DFT results

Within r2SCANh, Hg2Mo2O7 [P-1] is found to have a calculated energy gap of 3.2 eV.